DFT results

| Crystal | Space group | Case | Theory | Result |
|---|---|---|---|---|
| YInSe₃ | R3m, rhombohedral | sheet, 1 layer | r2SCAN+D3(BJ) | mean distance to the closest neighbouring atom 2.630 Å; thickness t measured between outermost atomic centres 6.752 Å; lattice parameter a 4.143 Å |
| (100) LaPdZnGa₂ surface | I4̄m2, tetragonal | 6.5 Å film | r2SCAN | mean distance to the closest neighbouring atom 2.621 Å; slab thickness between the outermost nuclei 4.859 Å; smallest interatomic separation 2.438 Å |
| InAl₃P₃As | Pm, monoclinic | on the lattice of GaAl3P3As | HSE06 | mean distance to the closest neighbouring atom 2.356 Å; ⟨d⟩ from the In site to its 4 NNs 2.501 Å |
| Zr₃Pd₂Ni₂Bi₂As₂ | Pm, monoclinic | on the lattice of Zr3Pd2Ni2Bi2Sb2 | r2SCAN | mean distance to the closest neighbouring atom 2.606 Å; mean distance between the As site and its first-shell neighbors 2.605 Å |
| (100) FeCoPt₄Ni₂ surface | I4/mmm, tetragonal | 7.6 Å film | PBEsol | mean distance to the closest neighbouring atom 2.557 Å; slab thickness between the outermost nuclei 5.629 Å; smallest interatomic separation 2.540 Å |
| A15 V3Ir | Pm-3n | +3.6% biaxial strain in the (111) plane, other dimensions held | r2SCAN | mean distance to the closest neighbouring atom 2.501 Å; minimum first-shell distance around V 2.435 Å; longest V bond length in the first coordination shell 3.014 Å |
| PdSiS₃ | C2/m, monoclinic | -2.25% uniaxial strain along [010], other dimensions held | r2SCAN+rVV10 | mean distance to the closest neighbouring atom 2.174 Å; minimum first-shell distance around Si 2.135 Å; longest Si bond length in the first coordination shell 2.140 Å |
| B₃NP₂ | Imm2, orthorhombic | +3% uniaxial strain along [010], other dimensions held | r2SCAN | mean distance to the closest neighbouring atom 1.738 Å; minimum first-shell distance around B 1.609 Å; longest B bond length in the first coordination shell 1.747 Å |